- tetragonal Ni4GaSn2Sb [I4/mmm]: DFT-PBEsol cell volume V 265.7 Å³, number of formula units Z 2
- monoclinic ZnInGaGeN4 [Pm]: DFT (r2SCAN) cell volume V (8 atoms) 99.31 Å³, volume per atom 12.41 Å³
- monoclinic SrB2O4 [C2/c]: DFT (r2SCAN) cell volume V 343.8 Å³, number of formula units Z 4
- sigma-Ta2Al [P42/mnm]: DFT (r2SCAN) cell volume V 509.7 Å³, number of atoms in the cell 30